First-principles data

vdW-DF-cx gives tetragonal As1 Hf1 Mn2 P1 [P4/mmm] (1 + 1 superlattice) (remark: doubtful: it includes the strain energy of another functional's geometry) a formation energy of -0.5 eV/atom.

HSE06 hybrid DFT predicts that orthorhombic Sc1 Zn2 [Cmmm] (remark: doubtful: it includes the strain energy of another functional's geometry) has a formation energy of -0.4 eV/atom.

r2SCAN meta-GGA predicts that rhombohedral Ag2 O11 Ta4 [R-3c] has a formation energy of -2.6 eV/atom.

r2SCAN+rVV10 gives monoclinic Be1 Cl4 K1 Na1 [P2$_{1}$/m] a formation energy of -2.0 eV/atom.

r2SCAN meta-GGA gives MgHg2S2Se [I4mm] (remark: doubtful) a formation energy of -0.5 eV/atom.

r2SCAN+rVV10 predicts that MnAl2Te4 [Pnma] has a formation energy of -0.5 eV/atom.

r2SCAN meta-GGA gives tetragonal As1 Si2 Ti5 [I4/mcm] a formation energy of -0.9 eV/atom.

r2SCAN meta-GGA predicts that K8Pb2O7(O2) [P1] has a formation energy of -1.3 eV/atom.